Calculated properties

PBEsol gives rhombohedral strontium indium phosphide (SrIn₂P₂) [R3̄m] a unit-cell volume (hexagonal axes) of 385.1 Å³ and a number of atoms in the cell of 15.
PBE predicts that wittichenite (Cu₃BiS₃) has a unit cell volume of 553.3 Å³, a number of atoms in the cell of 28 and a volume per atom of 19.76 Å³.
PBE predicts that cubic cesium hafnium telluride (Cs₄HfTe₄) [P4̄3m] has a unit cell volume of 473.8 Å³, a number of formula units Z of 1 and a volume per atom of 52.64 Å³.
r2SCAN predicts that rhombohedral Co₃Au₃Sn₂ intermetallic [R3̄m] has a unit cell volume (hexagonal axes) of 405.1 Å³, a number of atoms in the cell of 24 and a volume per atom of 16.88 Å³.
PBEsol gives Ba4CaCdBi4 [I222] a unit cell volume (Z = 2) of 798.2 Å³.
r²SCAN+rVV10 gives tetragonal PmP₂O₆Br [I4/mmm] a volume of the conventional unit cell of 923.2 Å³ and a number of formula units Z of 4.
PBEsol predicts that cubic TiRh₃ intermetallic [Pm3̄m] has a unit-cell volume of 54.86 Å³ and a number of formula units Z of 1.
r2SCAN predicts that cubic rubidium titanium fluoride (RbTiF₃) [Pm3̄m] has a conventional cell volume of 76.35 Å³ and a number of atoms in the cell of 5.
r2SCAN predicts that YIn5O9 [Cm] has a unit cell volume of 375.6 Å³ and a number of formula units Z of 2.
PBE+D3(BJ) predicts that Al2SeS [P3m1] has a unit-cell volume (8 atoms) of 183.0 Å³ and a volume per atom of 22.87 Å³.
PBEsol gives orthorhombic vanadium titanium silicide (VTiSi₂) [Cmmm] a unit-cell volume (8 atoms) of 106.9 Å³.
r²SCAN+rVV10 gives orthorhombic CaCdPd₂Sn₄O₁₂ [Pmmm] a unit-cell volume of 249.2 Å³, a number of atoms in the cell of 20 and a volume per atom of 12.46 Å³.
HSE06 gives monoclinic Rh₆In₃SbS₄ [P2/m] a unit-cell volume of 246.1 Å³ and a number of formula units Z of 1.
MACE-MPA-0 (machine-learned potential) predicts that Y6UO12 [R-3] has a conventional cell volume (hexagonal axes, Z = 3) of 826.9 Å³.
r2SCAN gives orthorhombic palladium copper antimonide (Pd₆Cu₅Sb) [Cmmm] a volume of the unit cell of 334.8 Å³, a number of atoms in the cell of 24 and a volume per atom of 13.95 Å³.
HSE06 gives trigonal vanadium oxide (V₂O) [P3̄m1] a unit cell volume (Z = 1) of 30.58 Å³.
r²SCAN+U gives triclinic silver molybdenum fluoride (AgMoF₆) [P1̄] a cell volume V of 124.0 Å³ and a number of formula units Z of 1.
r²SCAN+rVV10 gives Cs2Ru8Ir4Al7Ge3Si2 [P4mm] a unit cell volume of 452.1 Å³, a number of formula units Z of 1 and a volume per atom of 17.39 Å³.
r2SCAN predicts that rhombohedral titanium zirconium oxide (TiZrO₄) [R3̄m] has a unit cell volume (hexagonal axes) of 365.0 Å³ and a number of formula units Z of 6.
PBE predicts that tetragonal CaYPb intermetallic [I4/mmm] has a unit cell volume (Z = 4) of 388.7 Å³.
rev-vdW-DF2 gives orthorhombic W₂S₂TeSe [Imm2] a cell volume V of 491.4 Å³ and a number of atoms in the cell of 24.
MACE-MPA-0 (machine-learned potential) gives Pb2Sn2SeS2Te [Cm] a volume of the unit cell (16 atoms) of 466.1 Å³.
PBE predicts that beta-lead(IV) oxide has a conventional cell volume (6 atoms) of 88.53 Å³ and a volume per atom of 14.76 Å³.
PBE predicts that Ni [Fm-3m] has a volume of the conventional unit cell (4 atoms) of 43.50 Å³.
HSE06+D3 gives rhombohedral Cu₂TeBr₆ [R3̄] a unit-cell volume (hexagonal axes) of 812.0 Å³ and a number of atoms in the cell of 27.
r2SCAN gives Mg3Ni2Si4 [C2/m] a unit cell volume of 277.6 Å³, a number of formula units Z of 2 and a volume per atom of 15.42 Å³.
SevenNet-l3i5 (machine-learned potential) gives trigonal platinum nickel silicide (Pt₂NiSi₆) [P3̄m1] a conventional cell volume of 136.9 Å³ and a number of formula units Z of 1.
PBE gives cubic RuCuAl intermetallic [F4̄3m] a unit cell volume of 194.6 Å³ and a number of formula units Z of 4.
r2SCAN predicts that hexagonal lutetium gold germanide (LuAuGe) [P6₃mc] has a unit cell volume (12 atoms) of 252.5 Å³.
PBE gives half-Heusler NbRuSb a unit cell volume (Z = 4) of 235.9 Å³.
r2SCAN predicts that orthorhombic TiNiAl₄ intermetallic [I2₁2₁2₁] has a cell volume V (Z = 8) of 704.5 Å³.
rev-vdW-DF2 predicts that cubic strontium magnesium selenide (SrMg₃Se₄) [Pm3̄m] has a volume of the conventional unit cell of 195.2 Å³ and a number of formula units Z of 1.